Within DFT (r2SCAN), Ni<sub>4</sub>AlGe<sub>3</sub> (Cm, No. 8) is found to have a total magnetic moment of 0.00 μB per formula unit.
WRuCoAl (Pmmm) was studied in DFT (PBEsol) (remark: another spin order may be lower), where its total magnetic moment equals 1.63 μB per formula unit.
Within r2SCAN+rVV10, Pb<sub>2</sub>F<sub>3</sub> (P2<sub>1</sub>/m, No. 11) is found to have a total magnetic moment of 0.00 μB per formula unit.
Na<sub>3</sub>Ag<sub>3</sub>CoO<sub>4</sub> (P6<sub>3</sub>mc, No. 186) was studied in DFT (r2SCAN), where its total magnetic moment equals 0.00 μB per formula unit.
Within DFT (r2SCAN), Ti<sub>3</sub>Cu<sub>2</sub>In<sub>2</sub> (Cmmm, No. 65) is found to have a total magnetic moment of 0.00 μB per formula unit.
Within hybrid DFT (HSE06), MgV2O4 (Cmcm) (remark: another spin order may be lower) is found to have a total magnetic moment of 4.00 μB per formula unit.
Within DFT (r2SCAN), K<sub>2</sub>MgAu<sub>9</sub> (Pmmm, No. 47) is found to have a total magnetic moment of 0.00 μB per formula unit.
Bi<sub>4</sub>Sb<sub>3</sub>S (Pm, No. 6) was studied in r2SCAN+rVV10, where its total magnetic moment equals 0.00 μB per formula unit.
Within hybrid DFT (HSE06), Pb<sub>3</sub>SiO<sub>5</sub> (P2<sub>1</sub>, No. 4) is found to have a total magnetic moment of 0.00 μB per formula unit.
Within DFT (r2SCAN), La<sub>4</sub>C<sub>9</sub> (I-43d, No. 220) is found to have a total magnetic moment of 0.00 μB per formula unit.
Within DFT (r2SCAN), CoRuBe2 (Fm-3m) is found to have a total magnetic moment of 0.00 μB per formula unit.
LiMnBi (P4/nmm) was studied in hybrid DFT (HSE06) (remark: not the ground state), where its total magnetic moment equals 4.96 μB per formula unit.
Within DFT (r2SCAN), YGa2 (Fd-3m) is found to have a total magnetic moment of 0.00 μB per formula unit.
Within r2SCAN+rVV10, CsCa<sub>2</sub>NH<sub>2</sub> (P-3m1, No. 164) is found to have a total magnetic moment of 0.00 μB per formula unit.
V<sub>2</sub>OF<sub>4</sub> (C2/c, No. 15) was studied in r2SCAN+rVV10 (remark: other calculations of this phase find no net moment), where its total magnetic moment equals 4.00 μB per formula unit.
Within DFT (r2SCAN), Eu3BN3 (P4/mmm) is found to have a total magnetic moment of 21.0 μB per formula unit.
Within r2SCAN+rVV10, BeZr<sub>6</sub>Cl<sub>12</sub> (R-3, No. 148) is found to have a total magnetic moment of 0.00 μB per formula unit.
ScMg<sub>3</sub>Pd<sub>4</sub>BiTe<sub>3</sub> (P-43m, No. 215) was studied in r2SCAN+rVV10, where its total magnetic moment equals 0.00 μB per formula unit.
LiFe2Pd3Al6 (P-3m1) was studied in DFT (r2SCAN), where its total magnetic moment equals 0.00 μB per formula unit.
Ru<sub>3</sub>Al (Fm-3m, No. 225) was studied in vdW-DF-C09 (remark: another spin order may be lower), where its total magnetic moment equals 1.20 μB per formula unit.
NaAg (Pm-3m, No. 221) was studied in DFT (r2SCAN), where its total magnetic moment equals 0.00 μB per formula unit.
Within DFT (r2SCAN), Ag<sub>2</sub>AlBO<sub>4</sub> (P4<sub>2</sub>/nnm, No. 134) is found to have a total magnetic moment of 0.00 μB per formula unit.
Within r2SCAN+rVV10, Cs<sub>3</sub>As (R-3, No. 148) is found to have a total magnetic moment of 0.00 μB per formula unit.
hexagonal NiS was studied in DFT (PBEsol), where its total magnetic moment equals 0.00 μB per formula unit.
Within r2SCAN+U, CaWO4 (I41/a) is found to have a total magnetic moment of 0.00 μB per formula unit.
Within DFT (PBE), Pa2O3N (P-4m2) is found to have a total magnetic moment of 0.97 μB per formula unit.
In8Ga3N11 (P21) was studied in DFT (r2SCAN), where its total magnetic moment equals 0.00 μB per formula unit.
Within DFT (r2SCAN), Sr<sub>3</sub>Nb<sub>2</sub>O<sub>8</sub> (R-3m, No. 166) is found to have a total magnetic moment of 0.00 μB per formula unit.
Within B1WC, Gd<sub>3</sub>Rb<sub>2</sub>TlS<sub>6</sub> (C2/m, No. 12) (remark: another spin order may be lower) is found to have a total magnetic moment of 21.0 μB per formula unit.
Within DFT (PBE), Fe5Co2 (C2/m) is found to have a total magnetic moment of 15.86 μB per formula unit.
AlSiTe (R-3m, No. 166) was studied in r2SCAN+rVV10, where its total magnetic moment equals 0.00 μB per formula unit.
MnO<sub>2</sub> (P4<sub>2</sub>/m, No. 84) was studied in r2SCAN+U, where its total magnetic moment equals 0.00 μB per formula unit.